| crystal | symmetry | functional | absorption cross section per unit volume of a small sphere in water from 400 to 700 nm [μm²/μm³] | absorption cross section per unit volume of a small sphere in water from 700 to 1350 nm [μm²/μm³] |
|---|---|---|---|---|
| Cu2AgAu6 | C2/m | DFT-r2SCAN | 32 | 1.0 |
| RhRu₂HfB | P4/mmm | DFT-r2SCAN | 6.4 | 5.0 |
| Al₄AgPd₃La₂ | P4̄m2 | DFT-r2SCAN | 32 | 5.2 |
| Ni₉VSc₂ | P4/mmm | DFT-r2SCAN | 9.1 | 2.6 |
| Al₂Rh₂Ca | P4/nmm | DFT-r2SCAN | 20 | 5.1 |
| SnPd₂Mg₂ | Immm | DFT-r2SCAN | 20 | 6.1 |
| AgMg | Pnma | DFT-r2SCAN | 16 | 1.8 |
| AuIrBaSb₂ | P4/nmm | r2SCAN+rVV10 | 21 | 9.5 |
| CuMoNb₂ | P4/mmm | DFT-r2SCAN | 10 | 3.9 |
| TiBaSe₂S | P4/mmm | r2SCAN+rVV10 | 29 | 3.4 |
| Sn₄Pt₂Cr | R3̄m | DFT-r2SCAN | 14 | 5.7 |
| PtCo₅ | P4/mmm | DFT-r2SCAN | 13 | 3.5 |
| SnLaCa₂O | P4/mmm | DFT-r2SCAN | 13 | 11 |
| AuHfSi | C2/m | DFT-r2SCAN | 13 | 5.2 |
| In2Ga2Sn | C2/m | DFT-r2SCAN | 4.5 | 1.2 |
| ZnAu₅Sb | P4/mmm | DFT-r2SCAN | 20 | 2.0 |